{"compound": "ordered HfTe1.5Se0.5", "space_group": "#164", "method": "r2SCAN+rVV10", "electric field gradient Vzz at Te [×10²¹ V/m²]": -1.75, "asymmetry parameter of the electric field gradient at Te": 0.44, "electric field gradient Vzz at Se [×10²¹ V/m²]": -2.56, "asymmetry parameter of the electric field gradient at Se": 0.00}
{"compound": "D03 Fe3Ga", "space_group": "Fm-3m", "system": "(311) surface", "method": "DFT (r2SCAN)", "E_vac − EF [eV]": 4.00}
{"compound": "SrSi6", "space_group": "Cmcm", "method": "DFT (r2SCAN)", "electrical resistivity at 300 K [μΩ-cm]": 22.0}
{"compound": "BiSnRh2", "space_group": "#14", "method": "DFT (r2SCAN)", "electron occupation of the 4d subshell per rhodium atom": 8.5, "mean energy of the filled rhodium 4d states measured from the Fermi level [eV]": -2.44, "electron occupation of the 5s subshell per tin atom": 1.4, "mean energy of the filled tin 5s states measured from the Fermi level [eV]": -7.75, "electron occupation of the 5p subshell per tin atom": 2.5, "mean energy of the filled tin 5p states measured from the Fermi level [eV]": -3.34}
{"compound": "hexagonal MoN(11-20)/rhombohedral MgB9N(0001)", "method": "r2SCAN+rVV10", "shortest nearest-neighbor distance across the interface [Å]": 1.55, "dipole potential step across the interface [eV]": -0.41}
{"compound": "AuPd2La", "space_group": "#51", "method": "DFT (r2SCAN)", "heat of formation [eV atom⁻¹]": -0.80}
{"compound": "In3SnBi2", "space_group": "C2/c", "method": "r2SCAN+rVV10", "mean energy of the filled tin 5p states measured from the Fermi level [eV]": -3.07, "electron occupation of the 6s subshell per bismuth atom": 1.8, "mean energy of the filled bismuth 6s states measured from the Fermi level [eV]": -10.76, "electron occupation of the 6p subshell per bismuth atom": 3.0, "mean energy of the filled bismuth 6p states measured from the Fermi level [eV]": -2.84}
{"compound": "ordered LiBaSb0.5As0.5", "space_group": "#187", "system": "V(Li), site 1a at 0 0 0, in the growth that favours it most", "method": "r2SCAN+rVV10 with HSE06 band edges", "remark": "further charges may be stable", "charge-state 0 formation energy (EF at the VB maximum) [eV]": 0.59, "charge-state -1 formation energy (EF at the VB maximum) [eV]": 0.63}